First-principles data

When Ga3Np (space group P4/mmm, No. 123) ([110] axis strained by +2.25%, remaining dimensions unchanged) is calculated with HSEsol (remark: not the ground state), the calculated band gap is 0.00 eV.